* Sr5Pt4 (No. 12): DFT-PBEsol cell volume V (Z = 2) 507.9 Å³, volume per atom 28.22 Å³
* Mg3AuZn2 (No. 123): PET-OMat-S (machine-learned potential) cell volume V 107.9 Å³, number of formula units Z 1